Computed values

- Ga2TeSeS (space group Cc, No. 9): r2SCAN+rVV10 normalized first moment of the occupied Te 5p projected density of states about the VBM -2.50 eV, electron occupation of the 4p subshell per selenium atom 4.4, normalized first moment of the occupied Se 4p projected density of states about the VBM -3.93 eV, electron occupation of the 3p subshell per sulfur atom 4.5, normalized first moment of the occupied S 3p projected density of states about the VBM -4.26 eV
- Sr2CrNpS6 (space group P21/c, No. 14): r2SCAN normalized first moment of the occupied S 3p projected density of states about the VBM -2.18 eV
- Rb3MnSc3S8 (space group R-3m, No. 166): r2SCAN+rVV10 normalized first moment of the occupied S 3p projected density of states about the VBM -2.09 eV
- NpBrCl2 (space group Cc, No. 9): r2SCAN+U normalized first moment of the occupied Cl 3p projected density of states about the VBM -3.35 eV
- Ba2GeTe2S2 (space group P21/m): r2SCAN+rVV10 normalized first moment of the occupied Te 5s projected density of states about the VBM -10.27 eV, electron occupation of the 5p subshell per tellurium atom 4.8, normalized first moment of the occupied Te 5p projected density of states about the VBM -1.60 eV, electron occupation of the 3p subshell per sulfur atom 5.0, normalized first moment of the occupied S 3p projected density of states about the VBM -2.52 eV